SnMnF4 in P-1
functional: r²SCAN+U
unit-cell volume: 175.1 Å³
number of atoms in the cell: 12

Ir3Ru in I4/mmm
functional: r²SCAN+SOC
cell volume V (Z = 2): 112.2 Å³
volume per atom: 14.03 Å³

Hf2SnPbO6 in P4/mmm
functional: DFT (PBEsol)
remark: doubtful
unit cell volume: 137.9 Å³
number of atoms in the cell: 10

SnZn2Cu4GeSe8 in C2
functional: DFT (r2SCAN)
conventional cell volume: 719.3 Å³
number of formula units Z: 2

wurtzite AlAs in P6_3mc
functional: PET-OMAD-S (machine-learned potential)
conventional cell volume (Z = 2): 91.57 Å³

cubic perovskite BeKH3
functional: DFT (r2SCAN)
volume of the conventional unit cell: 46.30 Å³
number of atoms in the cell: 5

Al3BeSc3Si2 in P-62m
functional: DFT (r2SCAN)
unit cell volume (Z = 1): 148.0 Å³
volume per atom: 16.44 Å³

TiN2O6F2 in P-3m1
functional: r²SCAN+D3(BJ)
conventional cell volume (Z = 1): 118.2 Å³

Ge2SSe in R-3m
functional: DFT (PBEsol)
conventional cell volume (hexagonal axes): 242.6 Å³
number of atoms in the cell: 12

IrTi3 in Fm-3m
functional: LAK
remark: doubtful: the cells may be in different spin or electronic states, so their differences needn't come from the stated change
unit-cell volume (Z = 4): 254.8 Å³

Zr3HfC2 in P-3m1
functional: DFT (r2SCAN)
volume of the unit cell (12 atoms): 205.8 Å³

Zr6MnCu in Cmmm
functional: DFT (PBEsol)
volume of the unit cell (Z = 2): 306.4 Å³

Ti6Y2N in P-3m1
functional: CHGNet 0.3.0 (machine-learned potential)
conventional cell volume: 164.9 Å³
number of atoms in the cell: 9

Rh4CaAs2 in P4_2/mnm
functional: DFT (r2SCAN)
cell volume V (14 atoms): 227.1 Å³
volume per atom: 16.22 Å³

Pb3In5 in C222
functional: DFT (r2SCAN)
volume of the conventional unit cell: 455.0 Å³
number of atoms in the cell: 16

CrO5P in P4/n
functional: r²SCAN+U+rVV10
cell volume V: 152.5 Å³
number of atoms in the cell: 14